First-principles data

r2SCAN run on KPdSn [P4/nmm] finished: magnetic moment = 0.00 μB/atom
r2SCAN run on CdI2-type nickel dioxide finished: magnetic moment = 0.00 μB/atom